Calculated properties

r2SCAN+rVV10 gives BiScSnO5 (Pnma) a total magnetic moment of 0.00 μB/formula unit.
r2SCAN+U+rVV10 predicts that Tl2PbMnBr6 (R-3) has a total magnetic moment of 0.00 μB/formula unit.
r2SCAN predicts that BaCu2O4 (Fmmm) has a total magnetic moment of 0.00 μB/formula unit.
r2SCAN gives PtInSi2 (P-1) a total magnetic moment of 0.00 μB/formula unit.
PBE gives A15 vanadium-gallium (remark: other calculations of this phase find no net moment) a total magnetic moment of 0.54 μB/formula unit.
r2SCAN+rVV10 gives ThFe3Co2 (P6/mmm) a total magnetic moment of 10.1 μB/formula unit.
r2SCAN gives Pd4P (Pm) a total magnetic moment of 0.00 μB/formula unit.
r2SCAN gives Nb12NiIn3 (Pmmm) a total magnetic moment of 0.00 μB/formula unit.
r2SCAN+rVV10 predicts that magnesium germanium phosphide (I-42d) has a total magnetic moment of 0.00 μB/formula unit.
r2SCAN gives UReB4 (Cmmm) a total magnetic moment of 0.00 μB/formula unit.
r2SCAN predicts that ScOsB2 (Pnma) has a total magnetic moment of 0.00 μB/formula unit.
r2SCAN-L predicts that Co2ScO6 (P-31m) (remark: another spin order may be lower) has a total magnetic moment of 3.00 μB/formula unit.
optB88-vdW gives VNiSi (F-43m) (remark: another spin order may be lower) a total magnetic moment of 0.93 μB/formula unit.
r2SCAN gives SrCu (P63/mmc) a total magnetic moment of 0.00 μB/formula unit.
HSE06 gives 1T-VTe2 (P-3m1) (remark: other calculations of this phase find no net moment) a total magnetic moment of 1.54 μB/formula unit.
r2SCAN gives MoTcB4 (Pmmn) a total magnetic moment of 0.00 μB/formula unit.
PBE gives TaNbMo3Mn (R3m) (remark: another spin order may be lower) a total magnetic moment of 1.87 μB/formula unit.
vdW-DF-cx predicts that CaMgV4O10 (Amm2) (remark: another spin order may be lower) has a total magnetic moment of 4.0 μB/formula unit.
r2SCAN predicts that CrFe3Se4 (P-43m) (remark: another spin order may be lower) has a total magnetic moment of 11.65 μB/formula unit.
PBEsol gives Cr2NiZn (P4/mmm) a total magnetic moment of 0.00 μB/formula unit.
PBE predicts that CuInCr4S8 (F-43m) (remark: other calculations of this phase find no net moment) has a total magnetic moment of 11.98 μB/formula unit.
r2SCAN predicts that Heusler Rh2MnAl has a total magnetic moment of 0.00 μB/formula unit.
r2SCAN+rVV10 predicts that 3R-tungsten disulfide (R3m) has a total magnetic moment of 0.00 μB/formula unit.
r2SCAN gives Sc5Ge3 (P63/mcm) a total magnetic moment of 0.00 μB/formula unit.
r2SCAN gives HgV2O4 (I41/a) (remark: another spin order may be lower) a total magnetic moment of 4.0 μB/formula unit.
r2SCAN+rVV10 gives Ca2InThTe4 (I4/mmm) a total magnetic moment of 0.00 μB/formula unit.
r2SCAN gives HfCr2AlC2 (P63/mmc) (remark: another spin order may be lower) a total magnetic moment of 3.98 μB/formula unit.
HSE06 predicts that CaMg2Sb2 (P-3m1) has a total magnetic moment of 0.00 μB/formula unit.
r2SCAN gives Gd2Sc2Ge2O (I4/mmm) a total magnetic moment of 15.73 μB/formula unit.
r2SCAN predicts that FeCoNi (Imm2) has a total magnetic moment of 5.32 μB/formula unit.
PBE gives Pb2(BF4)F3 (Cc) a total magnetic moment of 0.00 μB/formula unit.
PBEsol predicts that MnCu4Al5 (P4/mmm) (remark: another spin order may be lower) has a total magnetic moment of 1.05 μB/formula unit.